1. Sr6Cd5 (space group Immm), (001) surface: r²SCAN ΔE$_{ads}$ of undissociated NH$_{3}$ at the r²SCAN level -0.69 eV
2. tetragonal ThSbSe (space group P4/nmm, #129), (001) slab: r²SCAN ΔE$_{ads}$ of undissociated NH$_{3}$ at the r²SCAN level -1.01 eV